Calculated properties

* silicon ditelluride (0001) grown on lanthanum dihydride (110): r²SCAN+rVV10 work of separation 1.82 J/m2, shortest nearest-neighbour distance across the interface 2.89 Å, work function difference (SiTe₂ minus LaH₂) 3.22 eV
* yttrium oxyfluoride (011̄2) grown on bismuth oxyselenide (112), lattice match 4: r²SCAN+rVV10 work of separation 0.602 J/m2, shortest nearest-neighbour distance across the interface 2.30 Å, interfacial dipole -0.0869 eV